We ran r2SCAN meta-GGA on full-Heusler YPd2Pb and found that its E_above_hull is 11 meV atom⁻¹, its E_coh is 4.53 eV/atom, its Fermi-level density of states is 0.46 per eV per atom, its unrenormalized Sommerfeld coefficient γ_0 is 4.36 mJ/(mol K²), its D_calc is 10.55 g/cm³ and its heat of formation with spin-orbit effects included is -0.727 eV/atom. We ran r2SCAN meta-GGA on La2In8Ga in P4/mmm and found that its E_above_hull is 45 meV atom⁻¹, its E_coh is 3.12 eV/atom, its Fermi-level density of states is 0.40 per eV per atom, its unrenormalized Sommerfeld coefficient γ_0 is 10.2 mJ/(mol K²) and its D_calc is 7.17 g/cm³. We ran r2SCAN meta-GGA on Hf3Zr2Rh2 in C2/m and found that its E_above_hull is 43 meV atom⁻¹, its E_coh is 6.42 eV/atom, its Fermi-level density of states is 0.96 per eV per atom, its unrenormalized Sommerfeld coefficient γ_0 is 15.82 mJ/(mol K²), its D_calc is 10.76 g/cm³ and its heat of formation with spin-orbit effects included is -0.515 eV/atom. When Y4RhGa12 in Im-3m is calculated with r2SCAN meta-GGA, the E_above_hull is 14 meV atom⁻¹, the E_coh is 3.96 eV/atom, the Fermi-level density of states is 0.27 per eV per atom, the unrenormalized Sommerfeld coefficient γ_0 is 11.1 mJ/(mol K²) and the D_calc is 6.86 g/cm³. We ran r2SCAN meta-GGA on Sr2Cu3AgGa4 in P-4m2 and found that its E_above_hull is 70 meV atom⁻¹, its E_coh is 3.25 eV/atom, its Fermi-level density of states is 0.46 per eV per atom, its unrenormalized Sommerfeld coefficient γ_0 is 10.9 mJ/(mol K²) and its D_calc is 6.43 g/cm³. We ran r2SCAN meta-GGA on Na3Cd2RhO6 in C2/m and found that its E_above_hull is 17 meV atom⁻¹, its E_coh is 3.66 eV/atom, its Fermi-level density of states is 0.18 per eV per atom, its unrenormalized Sommerfeld coefficient γ_0 is 5.0 mJ/(mol K²) and its D_calc is 5.59 g/cm³. When Ba2AgAu4Ga3 in P-4m2 is calculated with r2SCAN meta-GGA, the E_above_hull is 21 meV atom⁻¹, the E_coh is 3.49 eV/atom, the Fermi-level density of states is 0.48 per eV per atom, the unrenormalized Sommerfeld coefficient γ_0 is 11.2 mJ/(mol K²), the D_calc is 9.83 g/cm³ and the heat of formation with spin-orbit effects included is -0.581 eV/atom. We ran r2SCAN meta-GGA on FeNi3Pt2 in Fmmm and found that its E_above_hull is 124 meV atom⁻¹, its E_coh is 5.09 eV/atom, its Fermi-level density of states is 0.96 per eV per atom, its unrenormalized Sommerfeld coefficient γ_0 is 13.50 mJ/(mol K²), its D_calc is 13.66 g/cm³ and its heat of formation with spin-orbit effects included is -0.083 eV/atom. When SrCuAu4In2 in R-3m is calculated with r2SCAN meta-GGA, the E_above_hull is 81 meV atom⁻¹, the E_coh is 3.40 eV/atom, the Fermi-level density of states is 0.34 per eV per atom, the unrenormalized Sommerfeld coefficient γ_0 is 6.32 mJ/(mol K²), the D_calc is 11.35 g/cm³ and the heat of formation with spin-orbit effects included is -0.377 eV/atom. We ran r2SCAN meta-GGA on La3Au7Si4 in C2/m and found that its E_above_hull is 75 meV atom⁻¹, its E_coh is 4.53 eV/atom, its Fermi-level density of states is 0.37 per eV per atom, its unrenormalized Sommerfeld coefficient γ_0 is 12.2 mJ/(mol K²), its D_calc is 11.18 g/cm³ and its heat of formation with spin-orbit effects included is -0.665 eV/atom. When HfZrRhCu in Amm2 is calculated with r2SCAN meta-GGA, the E_above_hull is 34 meV atom⁻¹, the E_coh is 5.87 eV/atom, the Fermi-level density of states is 0.82 per eV per atom, the unrenormalized Sommerfeld coefficient γ_0 is 7.76 mJ/(mol K²), the D_calc is 10.29 g/cm³ and the heat of formation with spin-orbit effects included is -0.524 eV/atom. When Pt2Cu3Ga8 in Cmmm is calculated with r2SCAN meta-GGA, the E_above_hull is 52 meV atom⁻¹, the E_coh is 3.82 eV/atom, the Fermi-level density of states is 0.30 per eV per atom, the unrenormalized Sommerfeld coefficient γ_0 is 9.1 mJ/(mol K²), the D_calc is 9.16 g/cm³ and the heat of formation with spin-orbit effects included is -0.293 eV/atom. When Mg4Pd2Cu in R-3m is calculated with r2SCAN meta-GGA, the E_above_hull is 60 meV atom⁻¹, the E_coh is 3.11 eV/atom, the Fermi-level density of states is 0.37 per eV per atom, the unrenormalized Sommerfeld coefficient γ_0 is 6.16 mJ/(mol K²) and the D_calc is 5.08 g/cm³. When LuPdZn in P-62m is calculated with r2SCAN meta-GGA, the E_above_hull is 15 meV atom⁻¹, the E_coh is 4.05 eV/atom, the Fermi-level density of states is 0.66 per eV per atom, the unrenormalized Sommerfeld coefficient γ_0 is 4.68 mJ/(mol K²) and the D_calc is 10.35 g/cm³. When CuSn2 in Fm-3m is calculated with r2SCAN meta-GGA, the E_above_hull is 92 meV atom⁻¹, the E_coh is 3.38 eV/atom, the Fermi-level density of states is 0.36 per eV per atom, the unrenormalized Sommerfeld coefficient γ_0 is 2.55 mJ/(mol K²), the D_calc is 7.53 g/cm³ and the heat of formation with spin-orbit effects included is 0.096 eV/atom. When Nb2W3Mo in Cmmm is calculated with r2SCAN meta-GGA, the E_above_hull is 35 meV atom⁻¹, the E_coh is 7.12 eV/atom, the Fermi-level density of states is 0.44 per eV per atom, the unrenormalized Sommerfeld coefficient γ_0 is 6.18 mJ/(mol K²), the D_calc is 14.02 g/cm³ and the heat of formation with spin-orbit effects included is -0.040 eV/atom. We ran r2SCAN+rVV10 on SrBi2 in Cmcm and found that its E_above_hull is 0.0 meV atom⁻¹, its E_coh is 3.07 eV/atom, its Fermi-level density of states is 0.29 per eV per atom, its unrenormalized Sommerfeld coefficient γ_0 is 2.04 mJ/(mol K²), its D_calc is 8.41 g/cm³ and its heat of formation with spin-orbit effects included is -0.727 eV/atom. When Sc8Ge3PSe4 in R-3m is calculated with r2SCAN meta-GGA, the E_above_hull is 0.0 meV atom⁻¹, the E_coh is 5.12 eV/atom, the Fermi-level density of states is 0.19 per eV per atom, the unrenormalized Sommerfeld coefficient γ_0 is 7.0 mJ/(mol K²) and the D_calc is 4.67 g/cm³. When HfIr4Zn2Sn in P4/mmm is calculated with r2SCAN meta-GGA, the E_above_hull is 55 meV atom⁻¹, the E_coh is 5.65 eV/atom, the Fermi-level density of states is 0.25 per eV per atom, the unrenormalized Sommerfeld coefficient γ_0 is 4.72 mJ/(mol K²), the D_calc is 16.21 g/cm³ and the heat of formation with spin-orbit effects included is -0.494 eV/atom. We ran r2SCAN meta-GGA on Hf2Pd3 in C2/m and found that its E_above_hull is 79 meV atom⁻¹, its E_coh is 5.70 eV/atom, its Fermi-level density of states is 0.44 per eV per atom, its unrenormalized Sommerfeld coefficient γ_0 is 5.15 mJ/(mol K²), its D_calc is 12.87 g/cm³ and its heat of formation with spin-orbit effects included is -0.697 eV/atom. We ran r2SCAN meta-GGA on ScMo5 in Cmmm and found that its E_above_hull is 22 meV atom⁻¹, its E_coh is 5.34 eV/atom, its Fermi-level density of states is 0.52 per eV per atom, its unrenormalized Sommerfeld coefficient γ_0 is 7.38 mJ/(mol K²) and its D_calc is 8.96 g/cm³. When Ca4Rh8P7 in P2_1/m is calculated with r2SCAN meta-GGA, the E_above_hull is 0.0 meV atom⁻¹, the E_coh is 5.09 eV/atom, the Fermi-level density of states is 0.44 per eV per atom, the unrenormalized Sommerfeld coefficient γ_0 is 19.6 mJ/(mol K²) and the D_calc is 6.26 g/cm³. We ran r2SCAN meta-GGA on HfCoNiGa in F-43m and found that its E_above_hull is 23 meV atom⁻¹, its E_coh is 5.16 eV/atom, its Fermi-level density of states is 0.20 per eV per atom, its unrenormalized Sommerfeld coefficient γ_0 is 1.88 mJ/(mol K²), its D_calc is 11.01 g/cm³ and its heat of formation with spin-orbit effects included is -0.512 eV/atom. When ZrNiGeAs in P4/nmm is calculated with r2SCAN meta-GGA, the E_above_hull is 59 meV atom⁻¹, the E_coh is 5.01 eV/atom, the Fermi-level density of states is 0.71 per eV per atom, the unrenormalized Sommerfeld coefficient γ_0 is 6.72 mJ/(mol K²) and the D_calc is 7.68 g/cm³.